DFT results

Calculations on CoAuAg₂ (Pmm2) with optB88-vdW (remark: another spin order may be lower) yield a magnetic moment of 1.77 μB/formula unit.
Calculations on TeSeO4 (P-4) with DFT-r2SCAN yield a magnetic moment of 0.00 μB/formula unit.
With DFT-r2SCAN, we obtain for Y2Zr4O11 (C2/m) a magnetic moment of 0.00 μB/formula unit.
With DFT-HSE06, we obtain for Al₃BC₃ (P6₃/mmc) a magnetic moment of 0.00 μB/formula unit.
Calculations on MoCrIr2 (P4/mmm) with DFT-r2SCAN yield a magnetic moment of 0.00 μB/formula unit.
With DFT-r2SCAN, we obtain for Sc₂Ga₃N₅ (P6₃/mmc) a magnetic moment of 0.00 μB/formula unit.
Calculations on CuB₂O₄ (P2₁/c) with DFT-r2SCAN yield a magnetic moment of 0.00 μB/formula unit.
With r2SCAN+rVV10, we obtain for Rb2Hg3S4 (Ibam) a magnetic moment of 0.00 μB/formula unit.
Calculations on LiGe2N3 (Cmc21) with DFT-PBEsol yield a magnetic moment of 0.00 μB/formula unit.
Calculations on MgLa₂Co₄Ge₄ (Cmcm) with DFT-PBE yield a magnetic moment of 0.00 μB/formula unit.
Calculations on Fe2CoNi (R-3m) with PW91 (remark: another spin order may be lower) yield a magnetic moment of 7.00 μB/formula unit.
Calculations on MnNi₂Ge₂ (Cmcm) with DFT-PBEsol (remark: another spin order may be lower) yield a magnetic moment of 3.72 μB/formula unit.
With DFT-r2SCAN, we obtain for Lu₃Zn₁₁ (Immm) a magnetic moment of 0.00 μB/formula unit.
With DFT-r2SCAN, we obtain for Cr₂TaWO₈ (Cmmm) a magnetic moment of 0.00 μB/formula unit.
Calculations on TmZnSn₂ (P4/nmm) with HISS (remark: other calculations of this phase find no net moment) yield a magnetic moment of 1.07 μB/formula unit.
With SOGGA, we obtain for FeSnNi₆ (P4/mmm) (remark: another spin order may be lower) a magnetic moment of 5.01 μB/formula unit.
Calculations on Be₅TeS₄ (P2₁) with DFT-HSE06 yield a magnetic moment of 0.00 μB/formula unit.
Calculations on CaCo2B2O7 (R3c) with PBE+U (remark: another spin order may be lower) yield a magnetic moment of 2.00 μB/formula unit.
With DFT (LDA), we obtain for Fe₂PdPt₅ (Fmmm) (remark: another spin order may be lower) a magnetic moment of 7.24 μB/formula unit.
With r2SCAN+rVV10, we obtain for Ba(BF₄)₂ (C2/m) a magnetic moment of 0.00 μB/formula unit.
With DFT-r2SCAN, we obtain for Ra₂MgWO₆ (Fm3̄m) a magnetic moment of 0.00 μB/formula unit.
Calculations on Mn₃Co₄Pt₃ (P3m1) with vdW-DF2 (remark: doubtful: the run may have ended in a false, metastable or unconverged electronic or spin state; another spin order may be lower) yield a magnetic moment of 10.37 μB/formula unit.
Calculations on CoP (Pnma) with r2SCAN+D3 yield a magnetic moment of 0.3 μB/formula unit.
With DFT-r2SCAN, we obtain for CaZnBi₂ (I4/mmm) a magnetic moment of 0.00 μB/formula unit.
Calculations on MnGe₂ (I4/mcm) with DFT-r2SCAN yield a magnetic moment of 0.00 μB/formula unit.
Calculations on OsPdAs₄ (Fdd2) with DFT-PBEsol yield a magnetic moment of 0.00 μB/formula unit.
With DFT-r2SCAN, we obtain for Li2AgAl (Fm-3m) a magnetic moment of 0.00 μB/formula unit.
Calculations on Nb2Mn3Ga (P63/mmc) with DFT-r2SCAN yield a magnetic moment of 0.00 μB/formula unit.
With DFT-HSE06, we obtain for beta-Zr₂N₂S a magnetic moment of 0.00 μB/formula unit.
Calculations on Li₅Al₁₀Nb₃V₂N₂₀ (P2₁/m) with DFT-r2SCAN yield a magnetic moment of 0.00 μB/formula unit.
Calculations on BaPbV2Se6 (P-6m2) with DFT-PBE (remark: another spin order may be lower) yield a magnetic moment of 1.65 μB/formula unit.
Calculations on NaMn₂P₂ (P3̄m1) with DFT-r2SCAN yield a magnetic moment of 0.00 μB/formula unit.